First-principles data

Sr₅Al₂Sb₆ in No. 55, temperature: 300, bands: hse06, carriers: electrons, doping: 19 by perturbation theory (r2SCAN) => electronic permittivity, as AMSET was given it 10.6
Sr2LuRuO6 in P21/c, 99Ru Mössbauer spectrum by DFT-r2SCAN => isomer shift against Ru metal (Ru) 0.07 mm/s, quadrupole coupling (Ru) 0.03 mm/s, field gradient Vzz (Ru) 0.38 ×10²¹ V/m², field gradient's asymmetry (Ru) 1
V₃Te (111) surface in No. 223, outermost layer 3 V, subsurface Te by DFT-r2SCAN => work function 3.7 eV
SbAsS₃ in No. 14 by r2SCAN+rVV10 => shear modulus 14 GPa, Young's modulus 35 GPa